When Fe3NiP3 (space group Pnma) is calculated with r²SCAN, the modulus of elasticity in shear is 91 GPa and the E-modulus is 231 GPa. We ran r²SCAN on In5Mg7 (space group C2/m) and found that its real permittivity ε′ at 633 nm is -36 and its Im(ε) at 633 nm is 17. When Cs3F7U (space group Cm) is calculated with r2SCAN+U, the energy separation to the next valence band of the same spin is 0.09 eV. When Zn3Zr (space group P6_3/mmc) is calculated with r²SCAN, the N_4d(EF) of Zr in states/(eV·Zr atom) is 1.07 and the N_3d(EF) of Zn in states/(eV·Zn atom) is 0.014. We ran r²SCAN on NiPtSi (space group P4/nmm) and found that its incompressibility is 231 GPa. When lanthanum tantalum oxynitride (LaTaON2) (space group Fmmm) is calculated with HSE06 with spin–orbit coupling, the undoped Seebeck coefficient at 900 K is -560 μV/K. We ran r²SCAN on the Ta3Sb–cadmium sulfide (0001) interface and found that its interfacial energy γ is 0.45 J m-2. We ran r2SCANh on BiInO4 (space group Cmmm) and found that its ΔHf is -1.27 eV per atom. We ran r²SCAN on Fe3Pt (space group Cmcm) and found that its Im ε_inter at ħω = 3 eV is 15 and its Im ε_inter at ħω = 5 eV is 6.4. We ran MS2 on Ni5Pr (space group P6/mmm) and found that its unit-cell edge length a is 4.915 Å and its c is 3.900 Å. As measured, Ni5Pr (P6/mmm) has a = 4.948, c = 3.973 Å (CaCu5 type). When ClLaO7Pb6 (space group C2/m) is calculated with HSE, the theoretical energy gap is 2.97 eV. When C16H12Cl4CuN2O5 (space group P-1) is calculated with r2SCAN+rVV10, the E_VBM − E_VBM(opposite spin) is 0.06 eV and the opposite-spin CBM relative to the overall CBM is 0.71 eV. When B4HfV3 (space group Pmm2) is calculated with r²SCAN, the N_5d(EF) of Hf in states/(eV·Hf atom) is 0.31, the N_3d(EF) of V in states/(eV·V atom) is 0.60 and the N_2p(EF) of B in states/(eV·B atom) is 0.042. We ran optB88-vdW on IrPt3Rh4 (space group R-3m) (pressure: 4.5 GPa) and found that its density of electronic states g(E) within roughly 0.2 eV on either side of the Fermi level is 1.594 states/eV per atom. When phosphorus trifluoride (PF3) (space group P6_3mc) is calculated with rev-vdW-DF2, the net magnetization is 0.00 μB per atom. We ran r2SCAN+rVV10 on Pnma Pt2Ge3(100) on P42/mnm NiF2(110) and found that its shortest film–substrate distance is 2.10 Å and its interfacial dipole energy is -1.13 eV.